AuGaO₅Si [Cmcm] by r2SCAN meta-GGA → cell volume 828.8 Å³, number of formula units Z 8